* B1 YN: r²SCAN magnetic moment per atom 0.00 Bohr magnetons per atom
* Sr3PbTe4 (Pm-3m): PET-OMAD-S (machine-learned potential) (remark: doubtful: the cell and its end members may not have kept one structure) SrTe–PbTe mixing energy (Fm-3m endmembers as reference) 3.555 meV per atom
* demicheleite-(Br) (BiSBr) (Pnma, orthorhombic): r²SCAN clamped-ion dielectric permittivity ε(∞) 7.32
* AuKPo (I4₁md, tetragonal): r²SCAN+rVV10 magnetic moment per atom 0.00 Bohr magnetons per atom
* PdBaP (P-6m2, hexagonal), wavelength: 633, thickness: 10: r²SCAN yellowness (b*) 12, chroma 13, solar absorptivity of a planar surface 49 %, visible light transmission (VLT) at 10 nm film thickness 44 %, spectral width of the hyperbolic region 0.50 eV, reflectance contrast between polarisations at 633 nm 12 points
* Sc4PtSi4 (C2/m): r²SCAN magnetic moment per atom 0.00 Bohr magnetons per atom
* HgCdS₂ (P3m1, trigonal): r²SCAN cell volume per atom 25.8 Å³ per atom
* chalcopyrite-type LiPN₂, at 20 GPa: GGA-PBEsol lattice parameter along the a axis 4.349 Å, length of lattice vector c 7.016 Å, theoretical density 3.299 g/cc, average nearest-neighbor distance 1.700 Å, shortest P–neighbor distance in the first coordination shell 1.616 Å, d_max from P to its first coordination shell 1.616 Å; vs experiment: LiPN2 (I-42d) at ambient pressure: a = 4.575, c = 7.118 Å
* AlHfCN (P3m1, trigonal): r²SCAN computed bandgap 0.36 eV
* fluorite-type NbH₂, +1.2% uniaxial strain along [001]: r²SCAN frequency of the lowest Γ-point optical mode (negative values denote imaginary frequencies) 1048 cm^-1, ab-plane electron-phonon resistivity at 300 K 13.99 uOhm cm, ρ_ph(300 K) along c 12.82 uOhm cm, e-ph coupling constant 0.463, electronic MFP λ_e (T = 300 K) 6.514 nm
* Ca2PI (R-3m), at 2 GPa: GGA-PBEsol frequency of the lowest Γ-point optical mode (negative values denote imaginary frequencies) 83.88 cm^-1, average κ_L at 300 K 3.462 W m-1 K-1, in-plane (⊥ c) lattice thermal conductivity at 300 K 3.871 W m-1 K-1, lattice thermal conductivity κ_L along c at 300 K 2.644 W m-1 K-1, average lattice thermal conductivity of the isotopically pure crystal at 300 K 3.475 W m-1 K-1
* Li₂O (P6₃mc, hexagonal): GGA-PBE formation energy from the elements -1.73 eV/atom; vs experiment: Li2O (Fm-3m): formation enthalpy = -142.3 kcal/mol (298 K)